{"formula": "cubic Na₂Rh", "sg": "Fm3̄m, cubic", "case": "under an applied pressure of 3 GPa", "xc": "DFT (r2SCAN)", "a [Å]": 6.418, "density ρ [g/cm³]": 3.741, "average nearest-neighbour interatomic distance [Å]": 2.779, "shortest Na nearest-neighbour distance [Å]": 2.779, "longest Na bond length in the first coordination shell [Å]": 2.779, "dilatation ΔV/V [%]": -19.76}
{"formula": "tetragonal YRhNiB₂C", "sg": "I4̄m2, tetragonal", "case": "(100) surface plane, film 7.2 angstroms in thickness", "xc": "DFT-PBEsol", "workfunction [eV]": 4.28}
{"formula": "rhombohedral MnPdF₆", "sg": "R3̄, rhombohedral", "xc": "r2SCAN+rVV10", "elongation of the crystal's equilibrium form": 1.15, "Wulff shape flatness": 1}
{"formula": "BaRh2Sn2", "sg": "I4/mmm", "xc": "PBEsol with spin–orbit coupling", "ħω_p,a [eV]": 3.0, "Drude plasma energy ħω_p in the c direction [eV]": 4.2}